Simulation summary

crystal  space group  method  remark  result
P63/mmc Cr2AlC(0001) on Pca21 ZrO2(210)  -  r2SCAN+rVV10 with HSE06 band edges  this method failed a lab check: a barrier's change between two metals on one substrate  barrier height ΦBn 1.33 eV; barrier height ΦBp 4.17 eV
tetragonal Fe4HfSi3 (iron hafnium silicide)  P4/mmm  PBEsol+DMFT  -  maximum long-time d-shell magnetic moment in the paramagnetic phase 0.108 Bohr magnetons; instantaneous d-shell moment (maximum over sites) 1.602 Bohr magnetons; m*/m_band 1.358